DFT results

Na2PtTeO6 in P-31c, at 300 K by DFT (r2SCAN) → frequency below which heat is carried (50%) 80 cm-1, frequency below which heat is carried (90%) 143 cm-1